First-principles data

r²SCAN run on Sn4Sc3Ca2 (P21/c) finished: Vzz(Ca) = 0.90 ×10²¹ V/m², asymmetry parameter of the electric field gradient at Ca = 0.98, magnitude of e²qQ/h at the Ca site = 0.886 MHz, highest pure quadrupole resonance frequency of calcium = 0.170 MHz